{"formula": "cubic In4N3P", "sg": "P-43m, no. 215", "xc": "PET-OMat-S (machine-learned potential)", "ΔH_mix relative to InP (F-43m) and InN (F-43m) [meV atom⁻¹]": 113.9}